{"formula": "AgMo", "sg": "P4/nmm", "xc": "DFT-PBEsol", "volume of the unit cell [Å³]": 64.77, "number of formula units Z": 2}
{"formula": "B82 Ni₂In", "xc": "DFT-PBE", "cell volume V [Å³]": 84.91, "number of atoms in the cell": 6}
{"formula": "MgHg₂Se₃", "sg": "P3̄m1", "xc": "PET-OMAD-S (machine-learned potential)", "conventional cell volume (6 atoms) [Å³]": 132.5}
{"formula": "Ga₂NP", "sg": "P3m1", "xc": "DFT-PBEsol", "unit cell volume (Z = 1) [Å³]": 62.02, "volume per atom [Å³]": 15.51}
{"formula": "GaAl₃PSb₃", "sg": "R3m", "xc": "DFT (LDA)", "cell volume (hexagonal axes, 24 atoms) [Å³]": 627.9}
{"formula": "SrPbTi₂O₆", "sg": "I4̄2m", "xc": "SevenNet-0 (machine-learned potential)", "volume of the conventional unit cell (Z = 2) [Å³]": 247.6}
{"formula": "ScInGa₂Al₄P₈", "sg": "Pm", "xc": "PET-OMat-S+D3(BJ) (machine-learned potential)", "volume of the conventional unit cell [Å³]": 343.0, "number of formula units Z": 1}
{"formula": "AgAl2Se3I", "sg": "Cm", "xc": "MACE-MPA-0 (machine-learned potential)", "unit-cell volume (Z = 2) [Å³]": 401.0}
{"formula": "zinc", "sg": "R3̄m", "xc": "r2SCAN+SOC", "unit cell volume (hexagonal axes) [Å³]": 44.42, "number of atoms in the cell": 3}
{"formula": "chromium tetraboride", "sg": "Immm", "xc": "DFT (LDA)", "unit cell volume [Å³]": 71.76, "number of atoms in the cell": 10}
{"formula": "Li₅Ir₂Ga₂", "sg": "P3̄m1", "xc": "DFT-r2SCAN", "cell volume (18 atoms) [Å³]": 243.0}
{"formula": "dysprosium indate", "sg": "R3̄", "xc": "DFT-r2SCAN", "cell volume V (hexagonal axes) [Å³]": 408.6, "number of formula units Z": 6}